Computed values

Formula  Space group  Theory  Result
In2Si2O7  C2/m  MACE-MPA-0 (machine-learned potential)  unit cell volume (Z = 2) 273.7 Å³; volume per atom 12.44 Å³
orthorhombic O5Sc2SrYb  Cmcm  PBE  unit cell volume 478.1 Å³; number of formula units Z 4
Si  Ia-3  rSCAN  unit cell volume 293.7 Å³; number of atoms in the cell 16
monoclinic Na2Si2O5 (sodium disilicate)  P21/c  r2SCAN  unit cell volume 485.3 Å³; number of formula units Z 4
orthorhombic BrCl3Mo  Immm  HSEsol  unit cell volume (Z = 4) 526.4 Å³
MgZnS2  P-4m2  OFR2  unit cell volume 83.00 Å³; number of atoms in the cell 4
trigonal CdI6InRb  P312  r2SCAN  unit cell volume (Z = 1) 414.6 Å³
TlIn2H3F6  C2/m  r2SCAN  unit cell volume 455.8 Å³; number of formula units Z 2
trigonal AlHSiSr  P3m1  PBEsol  unit cell volume 73.67 Å³; number of atoms in the cell 4
Nb5Ni  P4/mmm  PBEsol  unit cell volume 97.92 Å³; number of formula units Z 1
orthorhombic C3Ta2V  Immm  PBEsol  unit cell volume 123.7 Å³; number of atoms in the cell 12
double perovskite Ba2NbO6Sc  -  RPBE  unit cell volume 585.5 Å³; number of formula units Z 4